{"compound": "Hg3Sb4Sr3", "space_group": "#220", "method": "r²SCAN", "volume of the unit cell [Å³]": 1194, "number of formula units Z": 4}